First-principles data

- Ru<sub>3</sub>TiO<sub>8</sub> [Immm]: r2SCAN+DMFT at 600 K, paramagnetic maximum instantaneous local moment along a single axis (DMFT) 1.90 μB, largest long-lived local moment along one axis in paramagnetic DMFT 1.10 μB, DMFT gap in the paramagnetic phase 0.0 eV